Computed values

Compound  Symmetry  Theory  Cell volume V (4 atoms) [Å³]
Ga2InZn  Pmmm  PBEsol  76.10